Calculated properties

Q: What does r2SCAN give for BaCaMg2Ag4 (space group R-3m)?
A: The reflectivity at 450 nm is 69 %, the reflectivity at 550 nm is 70 %, the reflectivity at 633 nm is 74 % and the reflectivity at 650 nm is 75 %.

Task: estimate the r2SCAN result for Ca$_5$Cu$_2$Ga (space group I4/mcm).
Answer: reflectivity at 450 nm 62 %, reflectivity at 550 nm 64 %, reflectivity at 633 nm 65 % and reflectivity at 650 nm 65 %

Q: What does r2SCAN give for Ba$_2$Pd$_6$ZnGe (space group C2/m)?
A: The reflectivity at 450 nm is 54 %, the reflectivity at 550 nm is 51 %, the reflectivity at 633 nm is 50 % and the reflectivity at 650 nm is 50 %.

Q: What does r2SCAN give for trigonal Ti$_2$C (space group R$\bar{3}$m)?
A: The reflectivity at 450 nm is 39 %, the reflectivity at 550 nm is 45 %, the reflectivity at 633 nm is 48 % and the reflectivity at 650 nm is 49 %.

Task: estimate the r2SCAN result for SrPt$_2$AlSi (space group I$\bar{4}$m2).
Answer: reflectivity at 450 nm 59 %, reflectivity at 550 nm 64 %, reflectivity at 633 nm 73 % and reflectivity at 650 nm 73 %

Task: estimate the r2SCAN result for Ta$_2$NiB$_3$ (space group Fmmm).
Answer: reflectivity at 450 nm 45 %, reflectivity at 550 nm 47 %, reflectivity at 633 nm 47 % and reflectivity at 650 nm 47 %

Task: estimate the r2SCAN result for ScCo$_2$RhB (space group P4/mmm).
Answer: reflectivity at 450 nm 50 %, reflectivity at 550 nm 52 %, reflectivity at 633 nm 57 % and reflectivity at 650 nm 59 %

Task: estimate the r2SCAN result for WMo$_7$ (space group R$\bar{3}$m).
Answer: reflectivity at 450 nm 60 %, reflectivity at 550 nm 59 %, reflectivity at 633 nm 59 % and reflectivity at 650 nm 59 %

Task: estimate the r2SCAN result for Zr$_4$PtCu (space group Cmmm).
Answer: reflectivity at 450 nm 64 %, reflectivity at 550 nm 59 %, reflectivity at 633 nm 64 % and reflectivity at 650 nm 63 %

Q: What does r2SCAN give for Zr5Sb3O (space group P63/mcm)?
A: The reflectivity at 450 nm is 44 %, the reflectivity at 550 nm is 48 %, the reflectivity at 633 nm is 58 % and the reflectivity at 650 nm is 59 %.

Q: What does r2SCAN give for MgZrAu$_4$ (space group Cmmm)?
A: The reflectivity at 450 nm is 51 %, the reflectivity at 550 nm is 50 %, the reflectivity at 633 nm is 45 % and the reflectivity at 650 nm is 45 %.

Q: What does r2SCAN give for Ag$_2$ZrAl (space group Fm$\bar{3}$m)?
A: The reflectivity at 450 nm is 43 %, the reflectivity at 550 nm is 40 %, the reflectivity at 633 nm is 48 % and the reflectivity at 650 nm is 49 %.

Q: What does r²SCAN+rVV10 give for Ca$_2$LaMgN (space group P4/mmm)?
A: The reflectivity at 450 nm is 55 %, the reflectivity at 550 nm is 38 %, the reflectivity at 633 nm is 35 % and the reflectivity at 650 nm is 33 %.

Task: estimate the r2SCAN result for Zr$_2$Pt$_9$Au (space group P4/mmm).
Answer: reflectivity at 450 nm 57 %, reflectivity at 550 nm 65 %, reflectivity at 633 nm 62 % and reflectivity at 650 nm 62 %

Q: What does r2SCAN give for Ba$_3$InSb$_2$O$_9$ (space group P$\bar{3}$m1)?
A: The reflectivity at 450 nm is 7 %, the reflectivity at 550 nm is 5 %, the reflectivity at 633 nm is 9 % and the reflectivity at 650 nm is 10 %.

Task: estimate the r2SCAN result for Sc$_6$SiP$_2$S$_3$ (space group C2/m).
Answer: reflectivity at 450 nm 33 %, reflectivity at 550 nm 36 %, reflectivity at 633 nm 36 % and reflectivity at 650 nm 36 %